Ag$_4$CuZn$_5$ in P4/mmm, tetragonal / r²SCAN / unit cell volume (Z = 1) 148.9 Å³